HfZrIr2Co2Cd2 in P-4m2 (on the lattice of HfZrIr2Co2In2) was studied in PBEsol+DMFT, where its Sommerfeld constant equals 6.688 mJ/(mol K²). Within PBEsol+DMFT, Hf₆NiSb₂ in P6̄2m is found to have a Sommerfeld constant of 13.770 mJ/(mol K²). Within r2SCAN, Nb₃Rh₂Pt₃ in Pmmm is found to have an energy above the convex hull of 60 meV atom⁻¹, a cohesive energy of 6.52 eV/atom, a N(EF) of 0.64 per eV per atom, a band-structure Sommerfeld coefficient γ_band of 12.16 mJ/(mol K²), a ρ_calc of 14.27 g/cm³ and an E_form (SOC) of -0.617 eV/atom. Within r2SCAN, zinc metaarsenite (ZnAs2O4) in P4₂/mbc is found to have an isochoric molar heat capacity at 50 K of 29.4 J/(mol K), an isochoric molar heat capacity at 100 K of 65.1 J/(mol K), an isochoric molar heat capacity at 200 K of 112.0 J/(mol K), an isochoric molar heat capacity at 298 K of 136.5 J/(mol K), an isochoric molar heat capacity at 600 K of 163.1 J/(mol K) and an isochoric molar heat capacity at 1000 K of 170.1 J/(mol K). Ga₂GeO₅ in P2/m was studied in PET-MAD, harmonic, on a structure that the potential relaxed and DFT didn't, where its ω_upper/ω_lower of the lowest phonon gap (MLIP, 1 if none) equals 1, its ZPE (MLIP) equals 76.1 meV atom⁻¹ and its vibrational contribution to the entropy at T = 298 K (ML potential) equals 129.6 J/(mol K). Sc₄Pd₃In in R3̄m was studied in r2SCAN, where its energy above the convex hull equals 30 meV atom⁻¹, its cohesive energy equals 4.65 eV/atom, its N(EF) equals 0.51 per eV per atom, its band-structure Sommerfeld coefficient γ_band equals 9.60 mJ/(mol K²) and its ρ_calc equals 6.72 g/cm³. CoO2 in Pnma was studied in r2SCAN, quasi-harmonic to first order, at constant pressure, with the electrons' part, if any, where its r2SCAN-calculated heat capacity Cp at room temperature equals 50.1 J/(mol K). Within PBEsol+DMFT, Mn5B2 in C2/c (+3% uniaxial strain along [010]) is found to have a Sommerfeld constant of 37.611 mJ/(mol K²). Within r2SCAN, LuAgSi in P6̄2m is found to have an energy above the convex hull of 0.0 meV atom⁻¹, a cohesive energy of 4.55 eV/atom, a N(EF) of 0.13 per eV per atom, a band-structure Sommerfeld coefficient γ_band of 0.93 mJ/(mol K²) and a ρ_calc of 9.12 g/cm³. TiPtGa in P6₃/mmc was studied in r2SCAN, where its entropy of lattice vibrations at 50 K equals 11.7 J/(mol K), its entropy of lattice vibrations at 100 K equals 36.9 J/(mol K), its entropy of lattice vibrations at 200 K equals 77.7 J/(mol K), its entropy of lattice vibrations at 298 K equals 105.3 J/(mol K), its entropy of lattice vibrations at 600 K equals 156.0 J/(mol K) and its entropy of lattice vibrations at 1000 K equals 193.8 J/(mol K). Within r2SCAN, harmonic, DyPdCd₂ in Cmcm is found to have an upper bound over lower bound of the lowest forbidden phonon frequency range (DFT-r2SCAN, 1 if there is none) of 1, a zero-point energy (ZPE) calculated with r2SCAN of 18.9 meV atom⁻¹ and a harmonic vibrational entropy at 298 K from r2SCAN of 179.2 J/(mol K). Within r2SCAN, AgZnF₅ in P1̄ is found to have an entropy of lattice vibrations at 50 K of 24.5 J/(mol K), an entropy of lattice vibrations at 100 K of 65.8 J/(mol K), an entropy of lattice vibrations at 200 K of 138.6 J/(mol K), an entropy of lattice vibrations at 298 K of 194.6 J/(mol K), an entropy of lattice vibrations at 600 K of 306.6 J/(mol K) and an entropy of lattice vibrations at 1000 K of 393.4 J/(mol K). Ca₃Si₂ in P4/mbm was studied in r2SCAN, where its energy above the convex hull equals 81 meV atom⁻¹, its cohesive energy equals 3.61 eV/atom, its N(EF) equals 0.50 per eV per atom, its band-structure Sommerfeld coefficient γ_band equals 5.90 mJ/(mol K²) and its ρ_calc equals 2.23 g/cm³. Within PBEsol+DMFT, V₅Al in Cmmm is found to have a Sommerfeld constant of 19.686 mJ/(mol K²). Within r2SCAN, CoPt₁₅Zn₄ in P4/mmm is found to have an energy above the convex hull of 1 meV atom⁻¹, a cohesive energy of 5.11 eV/atom, a N(EF) of 0.83 per eV per atom, a band-structure Sommerfeld coefficient γ_band of 39.2 mJ/(mol K²), a ρ_calc of 18.33 g/cm³ and an E_form (SOC) of -0.298 eV/atom. Within r2SCAN, Cs₂LiY(BH₄)₆ in Fm3̄ is found to have an isochoric molar heat capacity at 50 K of 88 J/(mol K), an isochoric molar heat capacity at 100 K of 173 J/(mol K), an isochoric molar heat capacity at 200 K of 289 J/(mol K), an isochoric molar heat capacity at 298 K of 364 J/(mol K), an isochoric molar heat capacity at 600 K of 534 J/(mol K) and an isochoric molar heat capacity at 1000 K of 670 J/(mol K). Within r2SCAN, Cd₂OSe in I4̄2d is found to have an isochoric molar heat capacity at 50 K of 36.4 J/(mol K), an isochoric molar heat capacity at 100 K of 61.2 J/(mol K), an isochoric molar heat capacity at 200 K of 83.2 J/(mol K), an isochoric molar heat capacity at 298 K of 91.2 J/(mol K), an isochoric molar heat capacity at 600 K of 97.2 J/(mol K) and an isochoric molar heat capacity at 1000 K of 98.8 J/(mol K). Within r2SCAN, Ba2AgAu2 in C2/m is found to have an energy above the convex hull of 14 meV atom⁻¹, a cohesive energy of 3.41 eV/atom, a N(EF) of 0.50 per eV per atom, a band-structure Sommerfeld coefficient γ_band of 5.95 mJ/(mol K²), a ρ_calc of 8.30 g/cm³ and an E_form (SOC) of -0.642 eV/atom. MoRe₂B₄ in Immm was studied in PBEsol+DMFT, where its Sommerfeld constant equals 9.205 mJ/(mol K²). Ti₆InSn in Pmm2 was studied in PBEsol+DMFT, where its Sommerfeld constant equals 21.248 mJ/(mol K²). ordered CaIn₂.₅Ga₀.₅ in I4/mmm was studied in r2SCAN, where its energy above the convex hull equals 75 meV atom⁻¹, its cohesive energy equals 2.76 eV/atom, its N(EF) equals 0.38 per eV per atom, its band-structure Sommerfeld coefficient γ_band equals 3.60 mJ/(mol K²) and its ρ_calc equals 6.06 g/cm³. Ca₂YGa₄ in Immm was studied in r2SCAN, where its energy above the convex hull equals 0.0 meV atom⁻¹, its cohesive energy equals 3.44 eV/atom, its N(EF) equals 0.41 per eV per atom, its band-structure Sommerfeld coefficient γ_band equals 6.72 mJ/(mol K²) and its ρ_calc equals 4.47 g/cm³. Within r2SCAN+rVV10, Ni₂RhTe₆ in P3̄1m is found to have an energy above the convex hull of 0.0 meV atom⁻¹, a cohesive energy of 3.73 eV/atom, a N(EF) of 0.40 per eV per atom, a band-structure Sommerfeld coefficient γ_band of 8.37 mJ/(mol K²), a ρ_calc of 7.84 g/cm³ and an E_form (SOC) of -0.319 eV/atom. Y₂MnRe₃Al₄C₂ in Fmmm (in the Y₂MnFe₃Al₄C₂ lattice) was studied in PBEsol+DMFT, where its Sommerfeld constant equals 24.26 mJ/(mol K²). zirconium monogermanide (ZrGe) in Fm3̄m was studied in PET-OMAD-S (machine-learned potential), where its average linear thermal expansion coefficient at room temperature equals 8.856 ppm/K, its macroscopic Grüneisen parameter at room temperature equals 1.547, its heat capacity Cp at room temperature equals 47.38 J/(mol K) and its S_298.15 equals 63.40 J/(mol K). VCrMnSi in F-43m was studied in r2SCAN, where its energy above the convex hull equals 16 meV atom⁻¹, its cohesive energy equals 4.37 eV/atom, its N(EF) equals 0.53 per eV per atom, its band-structure Sommerfeld coefficient γ_band equals 5.00 mJ/(mol K²) and its ρ_calc equals 6.57 g/cm³. Within r2SCAN, Ti2Ni in Fd-3m is found to have an energy above the convex hull of 0.0 meV atom⁻¹, a cohesive energy of 4.95 eV/atom, a N(EF) of 1.07 per eV per atom, a band-structure Sommerfeld coefficient γ_band of 7.56 mJ/(mol K²) and a ρ_calc of 5.78 g/cm³. Within r2SCAN, RuIr₂ in Immm is found to have an energy above the convex hull of 7 meV atom⁻¹, a cohesive energy of 6.89 eV/atom, a N(EF) of 0.88 per eV per atom, a band-structure Sommerfeld coefficient γ_band of 6.21 mJ/(mol K²), a ρ_calc of 19.25 g/cm³ and an E_form (SOC) of -0.047 eV/atom. TiAgCu4 in F-43m was studied in PBEsol+DMFT, where its Sommerfeld constant equals 15.186 mJ/(mol K²). Within PBEsol+DMFT, Ni4MgSb in C2/m is found to have a Sommerfeld constant of 13.170 mJ/(mol K²). HfRuRhAl in F4̄3m was studied in PBEsol, where its minimum optical phonon frequency ω_min at the Γ point (imaginary modes negative) equals 183.0 1/cm, its average linear thermal expansion coefficient at room temperature equals 6.910 ppm/K, its macroscopic Grüneisen parameter at room temperature equals 1.749, its heat capacity Cp at room temperature equals 93.24 J/(mol K) and its S_298.15 equals 115.20 J/(mol K). Ni₅Cu₂Au₂ in Immm (+1% biaxial strain parallel to (001)) was studied in PBEsol+DMFT, where its Sommerfeld constant equals 77.067 mJ/(mol K²).